At the r²SCAN, harmonic, at constant volume level, OsTcNb2 (Fm-3m) shows a harmonic phonon specific heat Cph at 298 K using the r2SCAN functional of 94.4 J/(mol K).
At the r²SCAN level, Pd5Fe3 (Cmmm) shows an E_hull of 18 meV atom⁻¹, a cohesive energy of 4.45 eV/atom, a density of states at the Fermi level of 0.61 per eV per atom, a Sommerfeld constant without mass enhancement of 11.52 mJ/(mol K²) and a crystal density of 10.32 g/cm³.
According to r²SCAN, harmonic, Ca3AlN3 (P21/c) has a ratio of upper to lower edge energy of the lowest-energy phonon gap with the r2SCAN meta-GGA (taken as 1 if gapless) of 1.04, a zero-point energy (r2SCAN) of 63.1 meV atom⁻¹ and an entropy of lattice vibrations at 298 K at the r2SCAN level of 136.5 J/(mol K).
According to r²SCAN, InSc2YC (P4/mmm) has an E_hull of 27 meV atom⁻¹, a cohesive energy of 5.18 eV/atom, a density of states at the Fermi level of 0.08 per eV per atom, a Sommerfeld constant without mass enhancement of 1.00 mJ/(mol K²) and a crystal density of 4.96 g/cm³.
According to r²SCAN+U, PuAg2Cs3Cl9 (P-3m1) has an E_hull of 9 meV atom⁻¹, a density of states at the Fermi level of 0.38 per eV per atom, a Sommerfeld constant without mass enhancement of 13.3 mJ/(mol K²), a crystal density of 4.24 g/cm³ and a Fermi-level DOS including spin-orbit effects of 0.40 per eV per atom.
At the r²SCAN level, GaZn2Ir2 (P4/mbm) shows an E_hull of 95 meV atom⁻¹, a cohesive energy of 4.29 eV/atom, a density of states at the Fermi level of 0.28 per eV per atom, a Sommerfeld constant without mass enhancement of 3.30 mJ/(mol K²), a crystal density of 12.71 g/cm³ and a formation energy with SOC of -0.260 eV/atom.
According to r²SCAN, BaPtAs2O8 (C2/m) has a CV,m at 50 K of 46 J/(mol K), a CV,m at 100 K of 101 J/(mol K), a CV,m at 200 K of 174 J/(mol K), a CV,m at 298 K of 217 J/(mol K), a CV,m at 600 K of 271 J/(mol K) and a CV,m at 1000 K of 288 J/(mol K).
At the r²SCAN level, ZrHfSc2N4 (P2/m) shows an E_hull of 10 meV atom⁻¹, a cohesive energy of 7.01 eV/atom, a density of states at the Fermi level of 0.23 per eV per atom, a Sommerfeld constant without mass enhancement of 4.32 mJ/(mol K²), a crystal density of 7.45 g/cm³ and a formation energy with SOC of -2.101 eV/atom.
At the r²SCAN level, PbIn2La (P4/mmm) shows an E_hull of 4 meV atom⁻¹, a cohesive energy of 3.47 eV/atom, a density of states at the Fermi level of 0.52 per eV per atom, a Sommerfeld constant without mass enhancement of 4.92 mJ/(mol K²), a crystal density of 8.50 g/cm³ and a formation energy with SOC of -0.592 eV/atom.
At the r²SCAN+rVV10 level, a-Si0.64N0.31H0.05 (2.608 g/cm3) (remark: a learned potential made the glass) shows a vibrational entropy at 300 K of 1.70 k_B per atom and a phonon zero-point energy of 93.4 meV atom⁻¹.
According to r²SCAN, Al2Zn3Ag (Pmc2_1) has an E_hull of 65 meV atom⁻¹, a cohesive energy of 2.37 eV/atom, a density of states at the Fermi level of 0.29 per eV per atom, a Sommerfeld constant without mass enhancement of 4.14 mJ/(mol K²) and a crystal density of 6.41 g/cm³.
At the r²SCAN level, Ga3Mg5La (Cmcm) shows an E_hull of 93 meV atom⁻¹, a cohesive energy of 2.59 eV/atom, a density of states at the Fermi level of 0.36 per eV per atom, a Sommerfeld constant without mass enhancement of 7.65 mJ/(mol K²) and a crystal density of 3.84 g/cm³.
At the r²SCAN+U level, Mn4Cu3AgO12 (Im-3) shows an E_hull of 53 meV atom⁻¹, a density of states at the Fermi level of 0.30 per eV per atom, a Sommerfeld constant without mass enhancement of 14.2 mJ/(mol K²) and a crystal density of 6.30 g/cm³.
At the r²SCAN+U level, heterosite FePO4 shows a CV,m at 50 K of 9.6 J/(mol K), a CV,m at 100 K of 35.4 J/(mol K), a CV,m at 200 K of 74.4 J/(mol K), a CV,m at 298 K of 97.2 J/(mol K), a CV,m at 600 K of 129.6 J/(mol K) and a CV,m at 1000 K of 141.6 J/(mol K).
According to PBEsol+DMFT, Mn2SrP2 (Fmmm) has a Sommerfeld coefficient γ of 46.065 mJ/(mol K²).
According to r²SCAN+rVV10, BiGaIn3 (P2_1/m) has an E_hull of 58 meV atom⁻¹, a cohesive energy of 2.66 eV/atom, a density of states at the Fermi level of 0.34 per eV per atom, a Sommerfeld constant without mass enhancement of 4.00 mJ/(mol K²), a crystal density of 7.80 g/cm³ and a formation energy with SOC of 0.045 eV/atom.
At the r²SCAN level, BiGa2La8 (C2/m) shows an E_hull of 67 meV atom⁻¹, a cohesive energy of 4.04 eV/atom, a density of states at the Fermi level of 0.97 per eV per atom, a Sommerfeld constant without mass enhancement of 25.2 mJ/(mol K²), a crystal density of 6.98 g/cm³ and a formation energy with SOC of -0.452 eV/atom.
According to r²SCAN, orthorhombic IrSrO3 has a CV,m at 50 K of 20.5 J/(mol K), a CV,m at 100 K of 50.5 J/(mol K), a CV,m at 200 K of 85.5 J/(mol K), a CV,m at 298 K of 102.5 J/(mol K), a CV,m at 600 K of 118.0 J/(mol K) and a CV,m at 1000 K of 122.0 J/(mol K).
According to GGA-PBEsol, Y2TiAl9 (P-3m1) has a coefficient of linear expansion at 300 K averaged over the three principal axes of 13.10 10⁻⁶/K, a heat-capacity-weighted average of the mode Grüneisen parameters at 300 K of 1.633, a heat capacity at 300 K under constant pressure of 278.0 J/(mol K) and a S(298.15 K) of 305.3 J/(mol K).
At the r²SCAN level, Rb2Zn3AcF12 (R-3m) shows an E_hull of 39 meV atom⁻¹, a cohesive energy of 4.10 eV/atom, a density of states at the Fermi level of 0.45 per eV per atom, a Sommerfeld constant without mass enhancement of 19.1 mJ/(mol K²), a crystal density of 4.94 g/cm³ and a formation energy with SOC of -2.987 eV/atom.
According to r²SCAN, Ni4CaP3 (P4/mmm) has an E_hull of 26 meV atom⁻¹, a cohesive energy of 4.61 eV/atom, a density of states at the Fermi level of 0.59 per eV per atom, a Sommerfeld constant without mass enhancement of 11.04 mJ/(mol K²) and a crystal density of 5.80 g/cm³.
According to PBEsol+DMFT, Pd2Ge3 (P63/mmc) has a Sommerfeld coefficient γ of 3.745 mJ/(mol K²).
At the r²SCAN level, TlClO4 (Pnma) shows a CV,m at 50 K of 54.0 J/(mol K), a CV,m at 100 K of 69.6 J/(mol K), a CV,m at 200 K of 87.6 J/(mol K), a CV,m at 298 K of 103.8 J/(mol K), a CV,m at 600 K of 130.8 J/(mol K) and a CV,m at 1000 K of 141.6 J/(mol K).
At the r²SCAN+rVV10 level, GdKGeS4 (P2_1) shows a S_vib at 50 K of 28.7 J/(mol K), a S_vib at 100 K of 81.9 J/(mol K), a S_vib at 200 K of 168.7 J/(mol K), a S_vib at 298 K of 229.6 J/(mol K), a S_vib at 600 K of 345.1 J/(mol K) and a S_vib at 1000 K of 433.3 J/(mol K).
At the r²SCAN level, Ru3Zr3SiP2 (P-62m) shows an E_hull of 0.0 meV atom⁻¹, a cohesive energy of 6.45 eV/atom, a density of states at the Fermi level of 0.47 per eV per atom, a Sommerfeld constant without mass enhancement of 10.08 mJ/(mol K²) and a crystal density of 7.99 g/cm³.
According to PBEsol+DMFT, Pd3La4O8 (I4/mmm) ((001) plane strained biaxially by +1.6%) has a Sommerfeld coefficient γ of 12.36 mJ/(mol K²).
At the r²SCAN level, Zr2AuC (Cmcm) shows an E_hull of 0.0 meV atom⁻¹, a cohesive energy of 6.44 eV/atom, a density of states at the Fermi level of 0.61 per eV per atom, a Sommerfeld constant without mass enhancement of 5.80 mJ/(mol K²), a crystal density of 9.76 g/cm³ and a formation energy with SOC of -0.850 eV/atom.
At the PBEsol+DMFT level, Ir3Co4Ti (I4/mmm) (at a pressure of 9 GPa) shows a Sommerfeld coefficient γ of 90.24 mJ/(mol K²).
At the PBEsol+DMFT level, TaVSn2 (I4mm) (at 3 GPa) shows a Sommerfeld coefficient γ of 9.880 mJ/(mol K²).
According to PBEsol+DMFT, a (110) film of Co5Ir4 (~11 Å slab cut parallel to {100} of the cubic parent structure, with Rh occupying the outermost Co sites) has a Sommerfeld coefficient γ of 49.869 mJ/(mol K²).
At the r²SCAN+rVV10 level, NbTaCSe2 (P3m1) shows an E_hull of 0.0 meV atom⁻¹, a cohesive energy of 6.57 eV/atom, a density of states at the Fermi level of 0.18 per eV per atom, a Sommerfeld constant without mass enhancement of 2.10 mJ/(mol K²), a crystal density of 8.51 g/cm³ and a formation energy with SOC of -0.922 eV/atom.
As measured, BaO (Fm-3m) has a Grüneisen parameter of 1.56 and a heat capacity of 47.45 J/(mol K) (298 K). As measured, BaO (NaCl type, Fm-3m) has a linear thermal expansion coefficient of 12.8 10⁻⁶/K (mean coefficient on heating, labelled alpha-1000). As measured, BaO (cubic, Fm-3m) has a linear thermal expansion coefficient of 17.8 10⁻⁶/K. According to GGA-PBEsol, NiAs-type BaO (P63/mmc) (started as P63/mmc) has a lowest ω_opt(Γ) (< 0 if imaginary) of 81.85 cm⁻¹, a coefficient of linear expansion at 300 K averaged over the three principal axes of 15.60 10⁻⁶/K, an α⊥c(300 K) of 16.09 10⁻⁶/K, a CTE ∥ c at 300 K of 14.63 10⁻⁶/K, a heat-capacity-weighted average of the mode Grüneisen parameters at 300 K of 1.838 and a heat capacity at 300 K under constant pressure of 47.64 J/(mol K).